DFT results

RbTaPdAs2 (No. 156)
functional: r²SCAN+rVV10
unit-cell volume (5 atoms): 125.2 Å³
volume per atom: 25.05 Å³

PtSi (No. 140)
functional: DFT (r2SCAN)
cell volume V: 313.8 Å³
number of atoms in the cell: 16
volume per atom: 19.61 Å³

BaCaS2 (No. 166)
functional: DFT (r2SCAN)
unit-cell volume (hexagonal axes): 334.3 Å³
number of formula units Z: 3

CuCr4AlTe8 (No. 216)
functional: MACE-MPA-0 (machine-learned potential)
unit cell volume: 1483 Å³
number of atoms in the cell: 56
volume per atom: 26.49 Å³

MnNi15Zn4 (No. 123)
functional: DFT (r2SCAN)
unit cell volume (Z = 1): 220.6 Å³

HfZrN2 (P-6m2)
functional: DFT (PBEsol)
unit cell volume: 46.39 Å³
number of atoms in the cell: 4
volume per atom: 11.60 Å³

TiMoCu2 (No. 99)
functional: EAM (force field)
remark: doubtful: it relaxed to a cell whose proportions differ from the given one's by over 8%
conventional cell volume (4 atoms): 58.47 Å³

LiGaO2 (No. 33)
functional: PBE+D3
volume of the unit cell: 173.0 Å³
number of atoms in the cell: 16
volume per atom: 10.81 Å³

V (No. 194)
functional: DFT (PBEsol)
cell volume V: 53.35 Å³
number of atoms in the cell: 4

Pt13Cu19 (No. 225)
functional: DFT (r2SCAN)
unit cell volume: 1676 Å³
number of formula units Z: 4

GeO2 (No. 141)
functional: rigid-ion Morse (force field)
unit cell volume: 122.3 Å³
number of atoms in the cell: 12

BaCu2O4 (No. 88)
functional: DFT (r2SCAN)
unit cell volume: 371.8 Å³
number of formula units Z: 4